DFT results

Task: estimate the r2SCAN+rVV10 result for BiS in Pnma.
Answer: bulk modulus 29 GPa

Q: What does r²SCAN give for Ba<sub>2</sub>MgAg<sub>3</sub> in Fmmm, no. 69?
A: The mean Bader charge (Ba) is 1.20 e, the mean Bader charge (Mg) is 0.83 e and the mean Bader charge (Ag) is -1.07 e.

Q: What does r²SCAN give for Sc<sub>3</sub>Rh<sub>2</sub>In<sub>3</sub> in P-62m, no. 189?
A: The plasma frequency is 4.31 eV, the rms Fermi velocity is 5.10 ×10⁵ m/s, the resistivity times mean free path is 14.4 ×10⁻¹⁶ Ω m², the lowest plasma frequency is 3.67 eV, the highest plasma frequency is 5.36 eV and the resistivity times mean free path along best axis is 10.6 ×10⁻¹⁶ Ω m².

Q: What does r²SCAN give for Sr<sub>5</sub>Mg<sub>4</sub>Ag in P4/mmm, no. 123?
A: The resistivity times mean free path along worst axis is 18.2 ×10⁻¹⁶ Ω m².